Simulation summary

r2SCAN+U run on CoTe2O5 (Pbcn, #60) finished: cell volume V = 470.4 Å³, number of atoms in the cell = 32
rev-vdW-DF2 run on Al3B5As8 (Pm, #6) finished: cell volume V (16 atoms) = 272.9 Å³